According to r2SCAN, Cs3NbO4 [Imm2] ((001) biaxial strain, ε = +0.75%) (remark: doubtful) has a hole effective mass (harmonic mean over directions) of 5.058 mₑ.
According to optB88-vdW, Zn7S4TeSe2 [Cm] has a hole effective mass (harmonic mean over directions) of 0.343 mₑ.
According to r2SCAN, Na2TlInBr4 [P2/m] has a hole effective mass (harmonic mean over directions) of 0.843 mₑ.
According to LDA, C5H4N2O3Se2 [P-1] (remark: doubtful) has a hole effective mass (harmonic mean over directions) of 2.456 mₑ.
According to TASK, CsKCa2Sb2 [P4mm] (remark: doubtful) has a hole effective mass (harmonic mean over directions) of 3.481 mₑ.
According to GAM, CsNO2 [Imm2] (remark: doubtful) has a hole effective mass (harmonic mean over directions) of 2.878 mₑ.
At the r2SCAN level, BaGa2O4 [Pnma] (remark: doubtful) shows a hole effective mass (harmonic mean over directions) of 1.426 mₑ.
According to SOGGA, Li2TlGaTe4 [I-4] has a hole effective mass (harmonic mean over directions) of 0.352 mₑ.